First-principles data

According to DFT (r2SCAN), rhombohedral Sr2Pt6AlP [No. 166] has a calculated band-gap energy of 0.00 eV.
According to DFT (r2SCAN), NbCuSn [Pnma] has a calculated band-gap energy of 0.00 eV.
According to hybrid DFT (HSE06), orthorhombic LiCdPO4 [No. 62] has a calculated band-gap energy of 5.22 eV.
According to r2SCAN+rVV10+SOC, InGa3P3Sb [P3m1] (at 3 GPa) has a calculated band-gap energy of 0.00 eV.
At the hybrid DFT (HSE06) level, monoclinic In2AlP2As [No. 8] (at 2 GPa) shows a calculated band-gap energy of 1.78 eV.
According to r2SCAN+U, tetragonal PbV4O9 [No. 85] has a calculated band-gap energy of 2.23 eV.
According to hybrid DFT (HSE06), CaCd5P4 [P-3m1] has a calculated band-gap energy of 0.55 eV.
At the hybrid DFT (HSE06) level, RuIn32As7P24 [P1] shows a calculated band-gap energy of 1.35 eV.
At the DFT (r2SCAN) level, cubic Re3Si [No. 225] shows a calculated band-gap energy of 0.00 eV.
According to hybrid DFT (HSE06), cubic Hf6In2N [No. 225] has a calculated band-gap energy of 0.00 eV.
At the hybrid DFT (HSE06) level, monoclinic Na2Ga2SeS2 [No. 12] shows a calculated band-gap energy of 2.62 eV.
At the GW (G₀W₀@r2SCAN) level, Ca3Sn2O7 [Cmc21] shows a calculated band-gap energy of 5.07 eV.
At the hybrid DFT (HSE06) level, triclinic CaMo3Se4 [No. 2] shows a calculated band-gap energy of 1.69 eV.
At the hybrid DFT (HSE06) level, Be2Pb3S3Se2 [R-3m] shows a calculated band-gap energy of 0.00 eV.
At the hybrid DFT (HSE06) level, MnGaAlSe4 [I-4] shows a calculated band-gap energy of 3.11 eV.
At the DFT (r2SCAN) level, tetragonal Sr2ZrTiO6 [No. 87] shows a calculated band-gap energy of 3.11 eV.
According to CAM-B3LYP, orthorhombic CsLaCdSe3 [No. 63] (on the lattice of CsLaCdTe3) has a calculated band-gap energy of 5.54 eV.
At the DFT (r2SCAN) level, cubic HfFeCd4 [No. 216] (on the lattice of HfFeZn4) shows a calculated band-gap energy of 0.63 eV.
At the GW (G₀W₀@r2SCAN) level, tetragonal In3P2As [No. 119] shows a calculated band-gap energy of 0.98 eV.
According to r2SCAN+rVV10, monoclinic Cs2NiRhS4 [No. 13] (2 + 2 superlattice) has a calculated band-gap energy of 0.00 eV.
At the r2SCAN+rVV10 level, C4H9Br2NO2 [P212121] shows a calculated band-gap energy of 4.67 eV.
At the DFT (r2SCAN) level, Ca2PtSi2 [P4/mbm] shows a calculated band-gap energy of 0.00 eV.
According to hybrid DFT (HSE06), monoclinic LaCuTeS [No. 14] has a calculated band-gap energy of 1.06 eV.
According to RPBE, RbTiO(AsO4) [Pna21] has a calculated band-gap energy of 3.16 eV.